RbBrF2 (R-3m) was studied in r2SCAN+rVV10, where its shear modulus equals 11 GPa and its Young's modulus equals 29 GPa.
FeW₂N₅ (C222₁) was studied in r²SCAN, where its density equals 6.57 g/cm³, its energy above competing phases equals 244 meV/atom and its cohesive energy equals 5.71 eV/atom.
CsBO(OH)₂ (P4bm) was studied in r²SCAN, where its volume equals 14 Å³ per atom.
TiW2 (I4/mmm) was studied in r²SCAN, where its resistivity from phonons at 300 K (in the basal plane) equals 12.07 μΩ cm, its resistivity from phonons at 300 K (along c) equals 27.78 μΩ cm, its electron-phonon coupling constant λ equals 0.695 and its electrons' mean free path at 300 K equals 5.914 nm.
B₃AsSe₆ (Pa3̄) was studied in r²SCAN, where its calculated band gap equals 2.7 eV.
scheelite-type NaBiW₂O₈ (I4̄) was studied in r²SCAN, where its volume equals 13 Å³ per atom.
MgCu2-type BaPt₂ was studied in r2SCAN, for the best-conducting or the mean polarisation, where its energy of the lowest plasmon for the best-conducting or the mean polarisation equals 11.67 eV.
CsBaFe₄P₄ (P4/mmm) was studied in r²SCAN, where its density equals 4.96 g/cm³, its energy above competing phases equals 15 meV/atom, its cohesive energy equals 4.13 eV/atom and its states at Fermi level equals 0.62 per eV per atom.
Within r²SCAN, spinel-type K₂Zn(CN)₄ is found to have a net magnetic moment of 0.0 μB per atom.
Within r2SCAN, from the Fermi surface, PaOs₂ (Fd3̄m) is found to have a mean plasma frequency of 3.80 eV.
Within r²SCAN, CsIr₂SbAs (I4mm) is found to have a net magnetic moment of 0.0 μB per atom.
Within GGA-PBE, antifluorite Rb₂S (Fm3̄m) (+1.6% biaxial strain in (001), no Poisson relaxation) is found to have a mean electron effective mass of 0.34 electron masses.